We ran MEAM (force field) on Co3Fe4 [I4/mmm, #139] (remark: without LO-TO splitting) and found that its maximum zone-center phonon frequency (no LO-TO splitting) is 290 1/cm.
We ran PET-MAD-S 1.6 (machine-learned potential) on AlZnAuSc [F-43m, #216] and found that its lowest optical phonon frequency at Γ (imaginary shown as negative) is 95.36 1/cm.
We ran r²SCAN+U on Sr 3d5/2 core-level photoemission in V4SrO9 [P4/n, #85] and found that its EB measured from E_VBM is 132.67 eV.
We ran r2SCAN on Ga2PdY5 [Pbam, #55] and found that its hyperbolic window width is 0.00 eV and its mean interband ε″ (800–2500 nm) is 35.
We ran rSCAN on L12 Cu3Pt and found that its DOS near EF (about ±0.2 eV) is 0.408 states/eV per atom.
When ZrMg2Sc4 [Cmmm, #65] is calculated with r2SCAN, the orbital-resolved DOS at EF for Sc 3d (eV⁻¹ per Sc atom) is 0.94 and the orbital-resolved DOS at EF for Zr 4d (eV⁻¹ per Zr atom) is 1.19.
When C7H3Br2NO [P-1, #2] is calculated with r²SCAN+rVV10, the energy offset between the first and second valence bands is 0.00 eV.
When Pt4NiLa2Si3 [P-4m2, #115] is calculated with r2SCAN, the ΔEf is -1.05 eV atom⁻¹.
When ZnRu5W2B2 [P4/mbm, #127] is calculated with r2SCAN, the boron 2p occupation number per atom is 2.5 and the occupied B 2p band center relative to the Fermi level is -4.84 eV.
We ran r2SCAN on Pd9Hf2Y [P4/mmm, #123] and found that its density of states at the Fermi level is 0.12 per eV per atom.
We ran r²SCAN+rVV10 on Sn2KCl5 [I4/mcm, #140] and found that its phonon cutoff frequency is 264 1/cm, its ωLO,max at Γ is 263 1/cm, its average phonon frequency is 119 1/cm, its θD (from mean phonon frequency) is 228 K, its width of the largest phonon bandgap is 0 1/cm and its zero-point vibrational energy (ZPVE) is 22.1 meV/atom.
When a film of RhTe on c-BN(110) is calculated with r2SCAN, the interfacial energy γ is 2.82 J/m^2.